Computed values

MnPd5 [C2/m] by r2SCAN+rVV10 (remark: not the ground state) -> cell volume V 176.7 Å³, number of formula units Z 2
YZnPO [R-3m] by r²SCAN -> unit cell volume (hexagonal axes, 24 atoms) 393.8 Å³, volume per atom 16.41 Å³
PbZn3Se4 [R3m] by r²SCAN -> cell volume V (hexagonal axes) 624.6 Å³, number of formula units Z 3
CoNi4Au3 [Cmmm] by HSE06 (remark: doubtful: the cell isn't fully relaxed) -> unit cell volume 228.2 Å³, number of formula units Z 2
orthorhombic PdSi by PBEsol -> unit cell volume (8 atoms) 116.3 Å³
Mg2ScCd [I4/mmm] by r²SCAN -> unit cell volume (16 atoms) 348.5 Å³, volume per atom 21.78 Å³
WTi3Te8 [Imm2] by optB88-vdW -> volume of the unit cell 686.2 Å³, number of formula units Z 2
TaMoCo5Al [Amm2] by r2SCAN+rVV10 -> unit-cell volume 189.4 Å³, number of formula units Z 2